DFT results

BaPrMn₂O₅ in P4/mmm | r²SCAN+U | mean Bader effective charge QB of Ba: 1.57 e | mean Bader effective charge QB of Pr: 2.20 e | mean Bader effective charge QB of Mn: 1.57 e | mean Bader effective charge QB of O: -1.38 e